Hf3C2O in C2/m, monoclinic was studied in r²SCAN, where its cell volume V (24 atoms) equals 295.0 Å³. Ca3Ta2O3S4 in P6_3, hexagonal was studied in HSE06, where its cell volume V (Z = 2) equals 449.3 Å³. Cs3RbLi2In2I12 in R3m was studied in r²SCAN, where its cell volume V (hexagonal axes) equals 2530 Å³ and its number of atoms in the cell equals 60. Within r2SCAN+rVV10, the iron antimonide Fe3Sb2 in P-3m1, trigonal is found to have a cell volume V (Z = 10) of 940.5 Å³. Within r2SCAN+rVV10, Zn2SnSiAs4 in I-4, tetragonal is found to have a cell volume V of 368.8 Å³, a number of formula units Z of 2 and a volume per atom of 23.05 Å³. beta-tin silicon was studied in PBE, where its cell volume V equals 61.57 Å³ and its number of atoms in the cell equals 4. (CO2)(SO2F2) in P4_2cm, tetragonal was studied in r2SCAN+rVV10, where its cell volume V (Z = 2) equals 221.8 Å³. Within PBEsol, GeSb2S2Te2 in Pmm2 is found to have a cell volume V (Z = 2) of 389.0 Å³. Zn4SSeTe2 in I-42m was studied in AM05, where its cell volume V equals 390.9 Å³, its number of formula units Z equals 2 and its volume per atom equals 24.43 Å³. Y2Al2Sn3 in C2/m was studied in r²SCAN, where its cell volume V equals 698.0 Å³ and its number of formula units Z equals 4. Within PBEsol, the Pd-Ni-Cu-In compound PdNiCuIn in I-4m2, tetragonal is found to have a cell volume V of 111.3 Å³, a number of atoms in the cell of 8 and a volume per atom of 13.91 Å³. Within PBEsol, the Y-Pd-Li compound YPdLi4 in F-43m, cubic is found to have a cell volume V (Z = 4) of 401.6 Å³. Within r²SCAN, strontium pyrovanadate (Sr2V2O7) in P-1, triclinic is found to have a cell volume V of 315.5 Å³ and a number of formula units Z of 2. SnPb2Si in P3m1 was studied in PET-OMAD-S (machine-learned potential), where its cell volume V equals 134.8 Å³ and its number of formula units Z equals 1. Sn4Se4S in Cm was studied in MACE-MPA-0 (machine-learned potential), where its cell volume V equals 492.7 Å³ and its number of formula units Z equals 2. sodium ferrate(V) (Na3FeO4) in I4/mmm, tetragonal was studied in MACE-MPA-0 (machine-learned potential) (remark: not the ground state), where its cell volume V (16 atoms) equals 222.2 Å³.